compound  symmetry  theory  energy separation ΔE to the next valence band [eV]
monoclinic KNaCd3O4  Cm  DFT-r2SCAN  0.10
rhombohedral Mg3IO6  R-3  DFT-r2SCAN  2.12
alpha′-Ca(BH4)2  I-42d  DFT-r2SCAN  0.00
orthorhombic LuBiO3  Pnma  DFT-r2SCAN  0.22
rhombohedral CsLaPo2  R-3m  r2SCAN+rVV10  0.00
orthorhombic Ru2Si3 (ruthenium sesquisilicide)  Pbcn  DFT-r2SCAN  0.41
monoclinic BiSnF5  C2/c  DFT-r2SCAN  0.14
monoclinic Fr2Zn2S3  C2/m  r2SCAN+rVV10  0.38
La3NdO4Se3  Amm2  DFT-r2SCAN  0.00
trigonal SmDyCF2  P3m1  DFT-r2SCAN  0.00
rhombohedral Na4ZnP2  R-3m  r2SCAN+rVV10  0.00
cubic ordered ZnSe0.75S0.25  P-43m  DFT-r2SCAN  0.00
CsAcGeS4  P21/m  r2SCAN+rVV10  0.19
SrSc2Si3O10  P21/m  DFT-r2SCAN  0.00
rhombohedral CsBiIn2Cl6  R3  r2SCAN+rVV10  0.30
tetragonal BaCa4Cu2N4  P4/ncc  DFT-r2SCAN  0.00
monoclinic C10H15N3O5  P21  r2SCAN+rVV10  0.00
monoclinic K2Pb3F8  C2/m  DFT-r2SCAN  0.09
orthorhombic BaTeS3  Pnma  r2SCAN+rVV10  0.00
rhombohedral ThHSI  R3m  r2SCAN+rVV10  0.45
BaScBS4  P21/m  DFT-r2SCAN  0.60
hexagonal Ca4CuP3  P63/mmc  DFT-r2SCAN  0.00
wollastonite-type calcium metagermanate  -  DFT-r2SCAN  0.03
orthorhombic Cs2CuAuF8  Immm  DFT-r2SCAN  0.00